Simulation summary

compound & symmetry & case & theory & remark & result \\
\hline
Co2NiCu3Sn6 & R-3 & - & PBEsol & - & density of states N(E) averaged over approximately E$_F$ ± 0.4 eV 0.562 states/eV per atom \\
CaZn2As2 & P-3m1 & C on As's site & HSE06 & - & trap level E$_t$ − E$_v$ (0/-) 0.01 eV; trap depth E$_c$ − E$_t$ (0/-) 1.27 eV \\
GeOSe & P2$_1$/c, monoclinic & electron carriers & r2SCAN+SOC & - & thermopower at 900 K for a doping level of 1e+18 cm⁻³ -584 μV K⁻¹; thermopower at 900 K for a doping level of 1e+19 cm⁻³ -387 μV K⁻¹; thermopower at 900 K for a doping level of 1e+20 cm⁻³ -202 μV K⁻¹; thermopower at 900 K for a doping level of 1e+21 cm⁻³ -73 μV K⁻¹ \\
SnS$_2$ monolayer supported on TaSe$_2$ & - & - & r2SCAN+rVV10 & - & rigid work of separation 0.241 J m-2; monolayer–substrate separation 3.389 Å; work function Φ of the contact 5.609 eV; vacuum level change (sheet-covered minus bare surface) -0.049 eV \\
Ba$_2$CuZnO$_4$ & P4/mmm, tetragonal & - & r2SCAN+U & - & mean Bader charge on barium atoms 1.55 e; mean Bader charge on copper atoms 1.09 e; mean Bader charge on zinc atoms 0.94 e; mean Bader charge on oxygen atoms -1.28 e \\
Ca3Cu2O4Br2 & I4/mmm & - & HSE06 & - & computed bandgap in the monolayer limit 2.73 eV \\
K$_2$W$_2$O$_7$ (dipotassium ditungstate) & P2$_1$/c, monoclinic & - & r2SCAN shifted to the HSE06 gap & - & threshold energy for direct absorption of 1 per micrometer 4.48 eV; computed absorption threshold measured from the band-gap energy 0.66 eV; threshold energy for direct absorption of 10 per micrometer 4.78 eV; α$_{dir}$(589 nm) 0.00 per μm; η$_{max}$ of an ideal 0.5 μm thick solar cell (direct transitions only) 0.0 % \\
CaPtGa & P-62m, hexagonal & - & r²SCAN & - & elastic stiffness constant C$_{11}$ 113 GPa; elastic stiffness constant C$_{12}$ 63.4 GPa; elastic stiffness constant C$_{13}$ 85.9 GPa; elastic stiffness constant C$_{33}$ 111 GPa; elastic stiffness constant C$_{44}$ 45.0 GPa \\
SnSe$_3$ & P2$_1$/m, monoclinic & electron carriers & r2SCAN+SOC & The undoped crystal's own electrons and holes change the coefficient by 10 μV/K or more up to 10²¹ per cm³ at 300 K, up to 10²¹ at 600 K and up to 10²¹ at 900 K, and the second set's often at heavier doping and lower temperature too. Those values, of which some even have their sign reversed, hang on the overlap, and on giving electrons and holes the same relaxation time. r2SCAN can close a real gap. HSE06 gives these bands no gap & thermopower at 300 K for a doping level of 1e+18 cm⁻³ 13 μV K⁻¹; thermopower at 300 K for a doping level of 1e+19 cm⁻³ 13 μV K⁻¹; thermopower at 300 K for a doping level of 1e+20 cm⁻³ 10 μV K⁻¹; thermopower at 300 K for a doping level of 1e+21 cm⁻³ -36 μV K⁻¹ \\
Y2Ir2In & Immm & +3% biaxial strain in the (100) plane, other dimensions held & PBEsol & without LO-TO splitting & ω$_{max}$(Γ) 170 1/cm \\
CuS$_2$ (copper disulphide) & Pnnm, orthorhombic & (100) surface plane, S termination above Cu & r²SCAN & - & surface energy σ 0.6 J m-2 \\
CuHg$_2$BS$_4$ & I-4, tetragonal & - & r²SCAN & - & formation energy per atom -0.3 eV/atom \\
Sr$_2$Au$_2$Bi & Immm, orthorhombic & - & r2SCAN+rVV10 & - & density of states at the Fermi energy including spin-orbit interaction 0.39 per eV per atom \\
GeSiO4 & Cmmm & - & PBEsol & - & formation energy per atom -2.3 eV/atom \\
Ti$_2$PtNiAl$_2$(11-20) surface & P-6m2, hexagonal & 6.5 Å thick film & HSE06 & doubtful: it includes the strain energy of another functional's geometry & surface energy σ 2.1 J m-2 \\
KNb3O8 & Cmcm & (100) surface, ending in KNb3O8 over KNb3O8, from the bulk band edges & HSE06 & - & E$_{vac}$ − E$_{VBM}$ 7.6 eV \\
Pd2I3Br & P-4 & temperature: 300 & Boltzmann equation in r2SCAN & - & κ$_l$,avg at T = 300 K (r²SCAN) 0.69 W/m-K; lowest principal lattice thermal conductivity at 300 K from the phonon Boltzmann equation with r2SCAN force constants 0.46 W/m-K; κ$_{ph}$ anisotropy ratio (max/min, 300 K, r2SCAN-BTE) 2.45; r2SCAN BTE mode-averaged phonon linewidth normalized by frequency at 300 K 2.19 %; wave-like tunneling fraction of the lattice thermal conductivity at 300 K from the Boltzmann transport equation with r2SCAN 19.36 % \\
Zn2InSb2 & I4/mmm & +2.4% biaxial strain in the (110) plane & PET-MAD-S 1.6 (machine-learned potential) & - & volume 25 A^3/atom \\
Ti2CoCu & P4/mmm & - & LDA & - & computed band gap 0.0 eV \\
sodalite-type C4A3 & - & $\mathrm{V_{O}}$, Wyckoff position 2a (0, 0, 0) & HSE06 & further charges may be stable & trap level E$_t$ − E$_v$ (2+/+) 1.77 eV; trap depth E$_c$ − E$_t$ (2+/+) 3.79 eV; trap level E$_t$ − E$_v$ (+/0) 3.73 eV; trap depth E$_c$ − E$_t$ (+/0) 1.83 eV \\
RuRhP & F-43m, cubic & - & LDA & - & density of states N(E) averaged over approximately E$_F$ ± 0.2 eV 0.939 states/eV per atom; avg. Fermi velocity v$_F$ 4.799 10⁵ m/s \\
C$_{22}$H$_{28}$F$_2$O$_9$ & C2, monoclinic & - & r2SCAN+rVV10 & - & average electron effective mass 2.60 m_e \\
Ba$_4$Ti$_3$O$_{10}$ & Fmm2, orthorhombic & $\mathrm{N_{O}}$, 8d site (0.24, 0, 0.27), growth conditions most favorable to the defect & r2SCAN with HSE06 band edges & - & defect formation energy at the valence band maximum (q = +1) 0.56 eV; defect formation energy at the valence band maximum (q = 0) 2.09 eV; defect formation energy at the valence band maximum (q = -1) 3.85 eV \\
Cs$_2$RbCdF$_5$ & Immm, orthorhombic & - & r2SCAN+SOC & - & valence-band spin splitting 0.00 meV; valence-band spin-splitting strength α$_v$ 0.00 eV Å; spin splitting of the conduction band 0.00 meV; spin-splitting parameter α of the conduction band 0.00 eV Å \\